Simulation summary

Crystal; Symmetry; Functional; Result
monoclinic CeLa2Tl3Se6; C2/m, No. 12; r²SCAN+rVV10; formation energy per atom -1.62 eV per atom
orthorhombic Hf3C2N; Immm, No. 71; PBEsol+SOC; "dimensionless electron–phonon coupling (EPC) strength λ 0.34; relative contribution of the three lowest phonon branches to λ 17 %; Tc 0.14 K; Tc^aniso 0.14 K; McMillan Tc 0.19 K; Tc (Allen-Dynes) 0.19 K"